HgPtCs₂ (space group P3̄m1, trigonal)
functional: r²SCAN
volume per atom: 40.9 Å^3/atom

Ce₂O₉As₂ (space group Cmce, orthorhombic)
functional: r²SCAN
energy above the convex hull: 0.0 meV/atom
cohesive energy Ec: 5.44 eV atom⁻¹
ρ: 4.35 g/cc

ReCaBa₂O₆ (space group P1̄, triclinic)
functional: r²SCAN
largest on-site spin moment (sphere-integrated): 0.38 Bohr magnetons

delafossite PtCoO₂(112̄0) grown on tetragonal Ta₃B₂(100)
functional: r2SCAN+rVV10
work of separation per unit area: 5.03 J/m²
closest atomic contact across the interface: 1.95 Å
work function difference (film minus the substrate): 1.34 eV

RhIr₅Si₄ (space group C2/m, monoclinic)
functional: HSE06
minimum optical phonon frequency ω_min at the Γ point (imaginary modes negative): 84.45 cm-1

BeLuTlF₆ (space group P2₁/m, monoclinic)
functional: r²SCAN
energy separation ΔE to the next valence band: 0.00 eV

Na2ZnGeO4 (space group Pc)
functional: r²SCAN
average Bader volume of Na: 8.8 Å^3
average Bader volume of Zn: 11.3 Å^3
average Bader volume of Ge: 8.2 Å^3
average Bader volume of O: 17.2 Å^3

scheelite-type BaMoO4 (space group I41/a), V on Mo's site
functional: HSE06
double donor level (+2/+1) above Ev: 0.95 eV
double donor level (+2/+1) below Ec: 4.63 eV
transition level (+1/-1) above Ev: 1.83 eV
transition level (+1/-1) below Ec: 3.75 eV

(001) SnMnSb₂O₈ surface (space group Cmmm, orthorhombic), terminated by half a layer of MnO₂ over SbO₂
functional: r²SCAN
E_vac − EF: 5.44 eV

Ag₃AsO₄ (space group C2/c, monoclinic)
functional: r²SCAN
elastic modulus c11: 67.3 GPa
elastic modulus c12: 63.2 GPa
elastic modulus c13: 68.5 GPa
elastic modulus c22: 96.9 GPa
elastic modulus c23: 88.0 GPa
elastic modulus c33: 138 GPa

CdMgGe₂N₄ (space group P2₁, monoclinic)
functional: HSE06+D3
volume per atom: 12.1 Å^3/atom

Si₃GeN₄O₂ (space group P1, triclinic)
functional: MS1
Si₂N₂O–Ge₂N₂O mixing energy (Cmc21 endmembers as reference): 2.312 meV/atom